Ga₂ZnSe₂S₂ (space group P1) | r²SCAN (remark: signs depend on the cell's orientation) | second-harmonic coefficient (d13): -1.21 pm/V | second-harmonic coefficient (d31): -1.12 pm/V | second-harmonic coefficient (d16): 1.01 pm/V | second-harmonic coefficient (d12): 0.96 pm/V
ZnCuLaP₂ (space group P3m1) | r²SCAN | quadrupole coupling size (Cu): 12.7 MHz | highest NQR line (Cu): 6.34 MHz | field gradient Vzz (Zn): -0.75 ×10²¹ V/m² | field gradient's asymmetry (Zn): 0.00 | quadrupole coupling size (Zn): 2.22 MHz | highest NQR line (Zn): 0.666 MHz
Bi₂YbO₄Cl (space group P4/mmm), at T = 300 K | r²SCAN | frequency below which heat is carried in 100 nm grains (50%): 75 cm-1 | frequency below which heat is carried in 100 nm grains (90%): 331 cm-1
C8H2O4Cl4 (space group P21/c) | r2SCAN+rVV10 | elastic constant (C11): 13.4 GPa | elastic constant (C12): 9.0 GPa | elastic constant (C13): 9.6 GPa | elastic constant (C22): 26.4 GPa | elastic constant (C23): 11.4 GPa | elastic constant (C33): 30.8 GPa
BaZnSi (space group P63/mmc) | HISS | density of states within about 0.2 eV of the Fermi level: 0.107 states/eV per atom
tetragonal AgO | HSE06 + SOC | undoped Seebeck coefficient (a, 600 K): 375 μV/K | undoped Seebeck coefficient (a, 900 K): 278 μV/K | undoped Seebeck coefficient (c, 600 K): -608 μV/K | undoped Seebeck coefficient (c, 900 K): -404 μV/K
MoLaO₄ (space group C2/c) | r2SCAN+rVV10 | largest atomic moment: 0.44 μB | magnetisation: 0.00 T | lead of parallel spins over the best other order: -2 meV per magnetic atom
MnZnY₂O₆ (space group P2₁/c) | r2SCAN+U | rms displacement along one axis at 298 K (Y): 0.067 Å | rms displacement along one axis at 298 K (Zn): 0.072 Å | rms displacement along one axis at 298 K (Mn): 0.055 Å | rms displacement along one axis at 298 K (O): 0.075 Å
ordered HgTe₀.₇₅Se₀.₂₅ (space group Pmn2₁) | r2SCAN+rVV10 | density: 7.89 g/cm³
V₂FeSe₄ (space group Cm), at T = 600 K | r²SCAN | frequency below which heat is carried (50%): 52 cm-1 | frequency below which heat is carried (90%): 132 cm-1
AgSnSb (space group P4/nmm) | GGA-PBEsol | lowest optical phonon at the zone centre (negative if imaginary): 29.16 cm⁻¹
Ba4Co6F19 (space group C2) | r2SCAN+U | bulk modulus: 66 GPa